First-principles data

Within r2SCAN, LuBiO4 (space group P2/c) is found to have a principal EFG component Vzz at the Lu site of 6.86 ×10²¹ V/m², an electric field gradient asymmetry η at the lutetium nucleus of 0.35, a modulus of the lutetium nuclear quadrupole coupling e²Qq/h of 579 MHz, a highest nuclear quadrupole resonance frequency of lutetium of 122 MHz, a principal EFG component Vzz at the Bi site of -22.2 ×10²¹ V/m² and an electric field gradient asymmetry η at the bismuth nucleus of 0.01.
ICl3 (space group No. 2) was studied in rev-vdW-DF2, where its formation energy from the elements equals -0.46 eV per atom. Experimentally, it has a formation enthalpy of -88.5 kJ/mol (298 K).